With r²SCAN+U, we obtain for a neutral vacant Mn site in cubic CsMnF3 in Pm-3m a change in net spin moment caused by a single vacancy of 3 μ_B.
With DFT-r2SCAN, we obtain for BaCdSe2O6 in R-3 (in the BaSrSe2O6 lattice) a lowest optical phonon frequency at Γ (imaginary shown as negative) of 33.28 cm^-1.
With DFT-HSE06, we obtain for N on O's site in La2SiO5 in P21/c (site 4e at 0.29 0.07 0.37) a trap level E_t − E_v (−1/0) of 1.99 eV and a trap depth E_c − E_t (−1/0) of 4.24 eV.
With PBEsol+DMFT, we obtain for MgV2I6 in C2/m a max. long-lived d moment (PM state) of 3.023 μ_B and a max. instantaneous d moment of 3.115 μ_B.
With DFT-r2SCAN, we obtain for a (001)-oriented Li3RhH6 surface in Pnma (outermost layer H, subsurface a half layer of Li and 2 H, from the bulk band edges) a surface ionization potential (IP) of 5.59 eV.
With vdW-DF-cx, we obtain for Ba2Cu2SSe2 in C2/m a reciprocal of the direction-averaged inverse hole effective mass of 0.571 m₀.
Calculations on AlCrF5 in Immm with r²SCAN with spin–orbit coupling yield a Cr orbital moment for magnetization along the b axis of -0.035 μ_B and an orbital magnetic moment of chromium with spins along the a axis of -0.025 μ_B.
Calculations on holes in PbSnTe2 in R3m with HSE06 with spin–orbit coupling yield a highest power factor normalised by the relaxation time at 300 K of 9.3 ×10¹⁰ W/(m K² s) and a highest power factor normalised by the relaxation time at 900 K of 41 ×10¹⁰ W/(m K² s).
With DFT-PBEsol, we obtain for ordered Mg0.6Zn0.4S0.8Te0.2 in P1 an ε(0) of 8.3.
With DFT-r2SCAN, we obtain for CoAl2 in I4/mmm a site-projected magnetic moment of Co of 1.10 μ_B.
With r²SCAN+rVV10, we obtain for ordered Hg0.5Zn0.5Se in Cm an E_hull of 23 meV atom⁻¹, a cohesive energy of 2.48 eV per atom, a calculated density of 6.92 g/cm³ and a formation energy E_f calculated with spin–orbit coupling (SOC) of -0.525 eV per atom.
Calculations on Cu(NH3)Cl in I2_13 with r²SCAN+rVV10 yield a slope of E_g versus pressure of 38.5 meV/GPa, a calculated derivative of the band gap with respect to ln V of -0.95 eV, a calculated V(∂E_g^dir/∂V) of -2.22 eV and a bulk modulus of 24.6 GPa.
With r²SCAN with spin–orbit coupling, we obtain for MgSO4·5H2O in P-1 a valence-band spin splitting of 0.00 meV, a valence-band spin-splitting coefficient α of 0.00 eV Å, a spin-orbit-induced spin splitting in the conduction band of 0.00 meV and a spin-splitting coefficient α for conduction electrons of 0.00 eV Å.
Calculations on LiPuO2(PO4) in P-1 with DFT-r2SCAN yield an electron band mass of 19.00 m₀.
Calculations on Ti2Ni3Sn2 in R3m with DFT-r2SCAN yield a plasma frequency ω_p of 2.09 eV, a √⟨v_F²⟩ of 2.29 ×10⁵ m/s, a resistivity–mean free path product (ρλ) of 26.3 ×10⁻¹⁶ Ω m², a minimum plasma frequency of 2.08 eV, a maximum plasma energy ħω_p of 2.09 eV and an electrical resistivity times electron mean free path (ρ·λ) for transport along the best axis of 26.0 ×10⁻¹⁶ Ω m².
With r²SCAN+rVV10, we obtain for amorphous Zn0.65Mg0.21Ga0.07W0.07O1.175 (remark: a learned potential made the glass) a Born effective charge averaged over Ga atoms of 2.81 e, a Born effective charge averaged over Mg atoms of 2.06 e, a Born effective charge averaged over O atoms of -2.01 e, a Born effective charge averaged over W atoms of 5.42 e and a Born effective charge averaged over Zn atoms of 2.09 e.
Calculations on MgCdZnTe3 in R3m with DFT-HSE06 yield a calculated density of 4.953 g/cm³, a mean nearest-neighbor separation of 2.743 Å, a cell parameter a of 4.509 Å, a c lattice constant of 33.42 Å and an average distance from the Te site to its 4 nearest neighbors of 2.770 Å.
With r²SCAN+rVV10, we obtain for Sr5In2P6 in Pbam a m_e* along c of 0.24 m₀, an electron effective mass along b of 0.35 m₀ and an effective mass of electrons along the crystallographic a axis of 1.6 m₀.
With r²SCAN+rVV10, we obtain for La4RhPSe2 in P2/m a resistivity–mean free path product along the worst axis of 51.6 ×10⁻¹⁶ Ω m².
With DFT-HSE06, we obtain for MnTcF6 in Fm-3m (alternating spin-up and spin-down (111) planes) a largest single-site spin moment (m_max) of 4.617 μ_B.
Calculations on Y3RuPt2InSn2 in Amm2 with DFT-r2SCAN yield a magnitude of e²qQ/h at the In site of 87.5 MHz, a maximum indium nuclear quadrupole resonance (NQR) frequency of 14.5 MHz and a V_zz at the Sn nucleus of 1.11 ×10²¹ V/m².
With r²SCAN+rVV10 with HSE06 band edges, we obtain for single-layer tin diselenide contacted by palladium ditelluride (remark: this method failed a lab check: a barrier's change between two contacts, against spectra) an n-type SBH of 0.211 eV and a p-type SBH of 1.224 eV.
With r²SCAN+rVV10, we obtain for Tl2ZnI4 in P2_1 a slope of E_g versus pressure of -166 meV/GPa, a calculated derivative of the band gap with respect to ln V of 2.54 eV, a calculated V(∂E_g^dir/∂V) of 3.58 eV and a bulk modulus of 15.4 GPa.
Calculations on Nd4Cu2O7 in C2/m with DFT-r2SCAN yield a bulk modulus divided by modulus of rigidity of 2.51, a longitudinal sound velocity of 5.23 km s⁻¹, a transverse wave speed c_T of 2.67 km s⁻¹, a mean acoustic wave velocity of 2.99 km s⁻¹, a T_Debye of 363 K and an amorphous limit of the lattice thermal conductivity of 0.98 W/m-K.